Simulation summary

We ran r²SCAN on PdSb (space group P2$_1$/m) and found that its interband ε$_2$ at 3 eV is 11 and its interband ε$_2$ at 5 eV is 7.1.

We ran r²SCAN on Y3Ag2Ga (space group P-3m1) and found that its interband ε$_2$ at 0.5 eV is 42, its interband ε$_2$ at 0.75 eV is 33, its interband ε$_2$ at 1 eV is 17, its interband ε$_2$ at 1.25 eV is 16, its interband ε$_2$ at 1.5 eV is 17 and its interband ε$_2$ at 2 eV is 13.